formula & symmetry & theory & remark & result \\
\hline
NaMnSi2O6 & C2/c & r2SCAN+U & - & net magnetic moment per formula unit 4.0 μB \\
BaP2 & P21/c, no. 14 & r2SCAN+rVV10 & - & total magnetic moment 0.00 μB per formula unit \\
2H-CoBaO3 & - & PBEsol & - & total magnetic moment 1.0 μB/formula unit \\
MAB phase AlMo2B2 & - & r2SCAN & - & net moment 0.00 μB per formula unit \\
VNb4Rb5O15 & P1, no. 1 & r2SCAN+rVV10 & - & total spin moment 0.00 μB per formula unit \\
YPr7Cs24O24 & Cm, no. 8 & r2SCAN0 & 4f moments left out & magnetic moment 0.00 μB/formula unit \\
Lu7HfW8O32 & C2 & HSE06 & the magnetic order is undecided & magnetic moment 5.00 μB per formula unit \\
Ir2Ge5 & C2/c, no. 15 & r2SCAN & - & total spin moment 0.00 μB per formula unit \\
Ir2EuSi2 & I4/mmm, no. 139 & PBEsol & - & net moment 6.74 μB per formula unit \\
MnNi6Se8 & Fm-3m, no. 225 & PBE & another spin order may be lower & magnetic moment per formula unit 2.74 μB \\
SrCuCl4 & I4/mcm & PBEsol & another spin order may be lower & magnetic moment per formula unit 0.95 μB \\
MoAl2 & Cmcm & r2SCAN & - & total spin moment 0.00 μB/formula unit \\